Q: What does r²SCAN give for Ca2Ni7P4 (Pmn21)?
A: The interband imaginary permittivity ε″ at 3 eV is 8.8 and the interband imaginary permittivity ε″ at 5 eV is 6.3.